Simulation summary

We ran r2SCAN on CaHfNi4Si4 (P4/mmm) and found that its 5d-projected electron count per Hf site in the occupied bands is 3.1, its occupied Hf 5d band center relative to the Fermi level is -2.86 eV, its 3d-projected electron count per Ni site in the occupied bands is 8.9, its occupied Ni 3d band center relative to the Fermi level is -2.54 eV, its 3p-projected electron count per Si site in the occupied bands is 3.2 and its occupied Si 3p band center relative to the Fermi level is -3.90 eV. When P-4m2 AlInAs2(100) [zincblende (110)] on F-43m BN(110) is calculated with r2SCAN+rVV10 with HSE06 band edges, the valence band offset (AlInAs₂ relative to BN) is 2.73 eV and the conduction band offset (AlInAs₂ relative to BN) is -1.66 eV.